{"compound": "CaNiPtSi2", "space_group": "No. 119", "method": "r2SCAN", "R(450 nm) [%]": 37, "R(550 nm) [%]": 45, "R(633 nm) [%]": 57, "R(650 nm) [%]": 59}
{"compound": "Mg2InAl", "space_group": "No. 139", "method": "r2SCAN", "R(450 nm) [%]": 87, "R(550 nm) [%]": 83, "R(633 nm) [%]": 82, "R(650 nm) [%]": 81}
{"compound": "Ti3Ni7", "space_group": "No. 12", "method": "r2SCAN", "R(450 nm) [%]": 61, "R(550 nm) [%]": 63, "R(633 nm) [%]": 59, "R(650 nm) [%]": 59}
{"compound": "TbRh3C", "space_group": "No. 221", "method": "r2SCAN", "R(450 nm) [%]": 52, "R(550 nm) [%]": 55, "R(633 nm) [%]": 50, "R(650 nm) [%]": 49}
{"compound": "ZrCoPdAl", "space_group": "No. 216", "method": "r2SCAN", "R(450 nm) [%]": 44, "R(550 nm) [%]": 50, "R(633 nm) [%]": 46, "R(650 nm) [%]": 45}
{"compound": "SrInGa", "space_group": "No. 12", "method": "r2SCAN", "R(450 nm) [%]": 62, "R(550 nm) [%]": 63, "R(633 nm) [%]": 56, "R(650 nm) [%]": 56}
{"compound": "SrRuO3", "space_group": "No. 167", "method": "r2SCAN", "R(450 nm) [%]": 22, "R(550 nm) [%]": 16, "R(633 nm) [%]": 19, "R(650 nm) [%]": 20}
{"compound": "ZrVAs", "space_group": "No. 139", "method": "r2SCAN", "R(450 nm) [%]": 54, "R(550 nm) [%]": 56, "R(633 nm) [%]": 55, "R(650 nm) [%]": 55}
{"compound": "BaCu2Ga", "space_group": "P63/mmc", "method": "r2SCAN", "R(450 nm) [%]": 45, "R(550 nm) [%]": 63, "R(633 nm) [%]": 60, "R(650 nm) [%]": 59}
{"compound": "Ba2Pd4In3Sb", "space_group": "P-4m2", "method": "r2SCAN", "R(450 nm) [%]": 41, "R(550 nm) [%]": 64, "R(633 nm) [%]": 71, "R(650 nm) [%]": 71}
{"compound": "La3Ag4Ga4", "space_group": "Immm", "method": "r2SCAN", "R(450 nm) [%]": 43, "R(550 nm) [%]": 50, "R(633 nm) [%]": 50, "R(650 nm) [%]": 50}
{"compound": "SrYAu2Ga2", "space_group": "No. 164", "method": "r2SCAN", "R(450 nm) [%]": 40, "R(550 nm) [%]": 53, "R(633 nm) [%]": 59, "R(650 nm) [%]": 60}
{"compound": "Cu4MnCl6F", "space_group": "No. 216", "method": "r2SCAN+U", "R(450 nm) [%]": 10, "R(550 nm) [%]": 9, "R(633 nm) [%]": 8, "R(650 nm) [%]": 7}
{"compound": "BaInGeF", "space_group": "No. 129", "method": "r2SCAN+rVV10", "R(450 nm) [%]": 45, "R(550 nm) [%]": 53, "R(633 nm) [%]": 46, "R(650 nm) [%]": 44}
{"compound": "LaRh2Sb", "space_group": "No. 62", "method": "r2SCAN", "R(450 nm) [%]": 47, "R(550 nm) [%]": 50, "R(633 nm) [%]": 51, "R(650 nm) [%]": 51}
{"compound": "Cu5Zn6", "space_group": "No. 71", "method": "r2SCAN", "R(450 nm) [%]": 45, "R(550 nm) [%]": 83, "R(633 nm) [%]": 89, "R(650 nm) [%]": 89}